Computed values

| formula | space group | system | functional | result |
|---|---|---|---|---|
| La4SiTeSe2 | P2/m, #10 | - | r²SCAN+rVV10 | unscreened Drude plasma frequency ħω_p 3.50 eV; lowest bare plasma energy over all polarisations 3.13 eV; ħω of the lowest plasmon 11.22 eV; solar absorptance αs (opaque) 63 %; visible light transmittance of a 10 nm film 57 %; bandwidth of hyperbolic dispersion 0.00 eV |
| LaAu2 | Cmmm, #65 | - | DFT-PBEsol | D(E) averaged from about 0.4 eV below to about 0.4 eV above EF 0.718 states/eV per atom |
| strontium thioindate (SrIn2S4) | Fddd, #70 | small hole polaron | r²SCAN+rVV10 | polaron self-trapping energy 0.02 eV; height of the level above the top of the valence band 0.75 eV; distortion energy E_dist 0.73 eV |
| PrCo2In | Pmma, #51 | - | DFT-r2SCAN | (ρλ)_max (worst transport axis) 33.3 ×10⁻¹⁶ Ω m²; transport spin polarization Pt 43 % |